DFT results

## C15 ZrV2 [Fd-3m]
revTPSS results
unit cell volume (24 atoms): 387.6 Å³
volume per atom: 16.15 Å³

## SrCaPd4As4 [C2/m]
DFT (PBE) results
unit cell volume: 405.5 Å³
number of formula units Z: 2
volume per atom: 20.27 Å³

## KZn4P3 [R-3m]
DFT (r2SCAN) results
unit cell volume (hexagonal axes, 24 atoms): 477.6 Å³
volume per atom: 19.90 Å³

## Al3Co6Cr2V [No. 71]
PET-OMat-S (machine-learned potential) results
unit cell volume (24 atoms): 280.4 Å³
volume per atom: 11.68 Å³

## platinum (Pt) [No. 166]
r²SCAN+D3(BJ) results
unit cell volume (hexagonal axes, 9 atoms): 136.3 Å³
volume per atom: 15.15 Å³

## ordered ZnS0.5Se0.5 [No. 8]
DFT (PBEsol) results
unit cell volume (16 atoms): 331.5 Å³
volume per atom: 20.72 Å³

## ZnCu2Zr [No. 225]
DFT (r2SCAN) results
unit cell volume (16 atoms): 233.8 Å³

## mercury(I) tellurite (Hg2TeO3) [No. 28]
r²SCAN+D4 results
unit cell volume (Z = 2): 240.6 Å³
volume per atom: 20.05 Å³

## Y2MgB6 [R-3m]
PET-OMAD-S (machine-learned potential) results
unit cell volume (hexagonal axes): 301.2 Å³
number of formula units Z: 3

## Mo8Sc7PrBa16O48 [No. 69]
r²SCAN+U results
unit cell volume (320 atoms): 4499 Å³

## ordered Hg0.25Mg0.25Zn0.5Te [No. 6]
DFT (PBEsol) results
unit cell volume (8 atoms): 245.5 Å³
volume per atom: 30.69 Å³

## silica (SiO2) [No. 20]
Tersoff (force field) results
unit cell volume (Z = 8): 376.9 Å³